DFT results

Sr2Mg3O5 (space group Pmmn); DFT (r2SCAN); net moment per formula unit 0.00 μB
HfMn5Rh6 (space group C2/m); DFT (r2SCAN); net moment per formula unit 22.17 μB